* CoFe$_{5}$Mn$_{2}$B$_{4}$ in Pm: LDA cell volume V 98.95 Å³, number of atoms in the cell 12
* TaNb2 in Cmmm: r²SCAN cell volume V (12 atoms) 216.5 Å³
* KRhTe2 in P-3m1: r²SCAN cell volume V (Z = 1) 113.1 Å³
* U$_{2}$BiON in I$\bar{4}$m2: r²SCAN cell volume V (Z = 2) 198.0 Å³
* CdCaI$_{4}$ in C2/m: r²SCAN+D3(BJ)+SOC cell volume V 460.7 Å³, number of atoms in the cell 12
* calcium iodide in R$\bar{3}$m: r²SCAN+D3(BJ) cell volume V (hexagonal axes) 730.9 Å³, number of atoms in the cell 18, volume per atom 40.61 Å³
* PbSnSeTe in Pmm2: PET-OMAD-S (machine-learned potential) cell volume V 122.7 Å³, number of atoms in the cell 4, volume per atom 30.67 Å³
* GeSi2N4 in Pm: PBEsol cell volume V 155.0 Å³, number of atoms in the cell 14, volume per atom 11.07 Å³
* TaGaPb$_{4}$O$_{8}$ in Cmmm: MACE-MPA-0 (machine-learned potential) cell volume V (Z = 2) 418.6 Å³
* Pd$_{6}$Ba$_{2}$AsP in R$\bar{3}$m: r²SCAN cell volume V (hexagonal axes) 630.3 Å³, number of formula units Z 3, volume per atom 21.01 Å³
* IrAuIn3 in P2: r²SCAN cell volume V 224.7 Å³, number of formula units Z 2
* ScSb$_{2}$ in P4/nmm: PBEsol cell volume V 144.2 Å³, number of atoms in the cell 6
* AlNbN$_{2}$ in P3m1: HISS+SOC cell volume V 46.95 Å³, number of formula units Z 1
* LiNbO3-type magnesium titanate: SevenNet-l3i5 (machine-learned potential) cell volume V (hexagonal axes) 316.0 Å³, number of formula units Z 6
* W$_{2}$Ta$_{2}$S$_{7}$Se in P3m1: rVV10 cell volume V (12 atoms) 234.7 Å³
* AlNO$_{4}$ in I$\bar{4}$: MACE-MPA-0 (machine-learned potential) cell volume V 136.1 Å³, number of atoms in the cell 12, volume per atom 11.34 Å³